{"compound": "Cu2B2Se3S", "space_group": "C2", "method": "r2SCAN", "remark": "signs depend on the cell's orientation", "ionic contribution to the clamped EO tensor element r63 [pm/V]": -0.18, "ionic contribution to the clamped EO tensor element r12 [pm/V]": 0.16, "ionic contribution to the clamped EO tensor element r61 [pm/V]": 0.10, "ionic contribution to the clamped EO tensor element r52 [pm/V]": 0.02, "ionic contribution to the clamped EO tensor element r32 [pm/V]": 0.17, "ionic contribution to the clamped EO tensor element r43 [pm/V]": 0.20}
{"compound": "Cu2MgSiTe4", "space_group": "#121", "method": "r2SCAN and r2SCAN+rVV10", "remark": "signs depend on the cell's orientation", "ionic contribution to the clamped EO tensor element r63 [pm/V]": -0.41, "ionic contribution to the clamped EO tensor element r41 [pm/V]": 0.04}